At the r²SCAN+rVV10 level, C₂₂H₂₆Br₂CuN₂O₄ in P1̄ shows an electron mass (along b) of 4.7 m_e.
At the r²SCAN level, NaCaAlF6·H2O in P21/c shows an electron mass (at 8° from [101]) of 0.58 m_e and an electron mass (across that direction) of 0.55 m_e.
At the r²SCAN+U level, In2Nb6VCl18 in R-3 shows an electron mass (in the ab plane) of 16 m_e and an electron mass (along c) of 15 m_e.
According to r²SCAN+rVV10, Ag2Cd3Cl8 in C2/m has an electron mass (along b) of 0.32 m_e, an electron mass (at 3° from c) of 0.33 m_e and an electron mass (at 3° from the normal to the bc plane) of 0.41 m_e.
According to r²SCAN, Sc₂HfS₅ in Cmcm has an electron mass (along a) of 0.69 m_e, an electron mass (along b) of 1.1 m_e and an electron mass (along c) of 1.3 m_e.
At the r²SCAN level, AgPd₂O₃ in P3̄m1 shows an electron mass (in the ab plane) of 0.56 m_e and an electron mass (along c) of 1.2 m_e.
At the r²SCAN+rVV10 level, GaSe2 in P-1 shows an electron mass (at 7° from b) of 0.24 m_e, an electron mass (at 11° from [10−1]) of 1.2 m_e and an electron mass (at 26° from the normal to the bc plane) of 1.4 m_e.
At the r²SCAN+rVV10 level, Cs₂AuBr₄ in P4/mmm shows an electron mass (in the ab plane) of 3.4 m_e.
At the r²SCAN+rVV10 level, 2MC-Sb₅O₇I shows an electron mass (at 29° from the normal to the bc plane) of 0.87 m_e, an electron mass (at 10° from [10−1]) of 1.3 m_e and an electron mass (along b) of 5.6 m_e.
At the r²SCAN+rVV10 level, C₁₅H₁₁Cl₂NO₄ in P1̄ shows an electron mass (at 9° from b) of 12 m_e and an electron mass (at 11° from the normal to the bc plane) of 20 m_e.
According to r²SCAN, Li₂ZrWN₄ in Pmn2₁ has an electron mass (along c) of 0.75 m_e, an electron mass (along a) of 1.1 m_e and an electron mass (along b) of 3.3 m_e.
At the r²SCAN level, CaSnS₂ in P2₁/c shows an electron mass (along b) of 0.10 m_e, an electron mass (along a) of 0.87 m_e and an electron mass (normal to the ab plane) of 1.4 m_e.
At the r²SCAN level, AgScGeS₃ in Pnma shows an electron mass (along b) of 0.34 m_e, an electron mass (along c) of 0.51 m_e and an electron mass (along a) of 1.2 m_e.
At the r²SCAN+rVV10 level, CsRb2Np3S8 in R3m shows an electron mass (in the ab plane) of 4.0 m_e.
At the r²SCAN level, Cu₂HfS₃ in P2₁/m shows an electron mass (along b) of 0.45 m_e, an electron mass (at 26° from the normal to the bc plane) of 2.2 m_e and an electron mass (at 4° from [10−1]) of 19 m_e.
According to r²SCAN+rVV10, BaLaSb₂Te₆ in P2₁/c has an electron mass (at 31° from the normal to the bc plane) of 0.078 m_e, an electron mass (at 17° from [10−1]) of 0.74 m_e and an electron mass (along b) of 14 m_e.
At the r²SCAN+rVV10 level, RbIn5Br6 in C2/m shows an electron mass (at 4° from [10−1]) of 0.36 m_e, an electron mass (at 4° from [101]) of 0.42 m_e and an electron mass (along b) of 0.48 m_e.
At the r²SCAN+rVV10 level, Rb₇H₅Se in Cmcm shows an electron mass (along a) of 1.1 m_e, an electron mass (along b) of 1.4 m_e and an electron mass (along c) of 4.9 m_e.
According to r²SCAN, PbSnWO₆ in P3̄1c has an electron mass (in the ab plane) of 0.46 m_e and an electron mass (along c) of 2.7 m_e.
At the r²SCAN level, Cs₂Rb₂RuO₄ in C2/m shows an electron mass (along a) of 5.5 m_e, an electron mass (along b) of 9.9 m_e and an electron mass (normal to the ab plane) of 34 m_e.
According to r²SCAN, AgPd(BF₄)₂ in C2/m has an electron mass (along b) of 24 m_e.
According to r²SCAN+U, SrBi₃Fe₃TiO₁₂ in R3 has an electron mass (in the ab plane) of 9.7 m_e.
At the r²SCAN level, SrIrO4 in Cmc21 shows an electron mass (along a) of 0.44 m_e, an electron mass (along c) of 2.9 m_e and an electron mass (along b) of 7.0 m_e.
According to r²SCAN+rVV10, RbLiBe₂Cl₆ in R3̄ has an electron mass (in the ab plane) of 0.49 m_e and an electron mass (along c) of 0.45 m_e.
According to r²SCAN, scheelite-type potassium perrhenate has an electron mass (in the ab plane) of 2.9 m_e and an electron mass (along c) of 6.0 m_e.
At the r²SCAN+rVV10 level, Na₈OBr₃Cl₃ in R3̄m shows an electron mass (in the ab plane) of 0.47 m_e and an electron mass (along c) of 0.50 m_e.
At the r²SCAN level, PrTm₃S₆ in P2₁/m shows an electron mass (along b) of 0.40 m_e, an electron mass (at 14° from [101]) of 0.87 m_e and an electron mass (at 16° from [10−1]) of 1.4 m_e.
According to r²SCAN, Ba₃BP₃O₁₂ in Ibca has an electron mass (along a) of 0.51 m_e, an electron mass (along c) of 0.52 m_e and an electron mass (along b) of 0.57 m_e.
According to r²SCAN+rVV10, In₂SnSe₃ in P2₁/m has an electron mass (at 8° from [10−1]) of 0.34 m_e, an electron mass (along b) of 0.44 m_e and an electron mass (at 28° from [101]) of 0.75 m_e.
At the r²SCAN level, Ca₃AsN in Pnma shows an electron mass (along b) of 0.31 m_e, an electron mass (along a) of 0.56 m_e and an electron mass (along c) of 0.59 m_e.
According to r²SCAN+U, CaFe₃O(PO₄)₃ in P2₁/m has an electron mass (along b) of 1.3 m_e.
According to r²SCAN+rVV10, Ca₃AsP in P2₁/c has an electron mass (at 13° from the normal to the bc plane) of 0.54 m_e, an electron mass (at 13° from c) of 0.57 m_e and an electron mass (along b) of 1.6 m_e.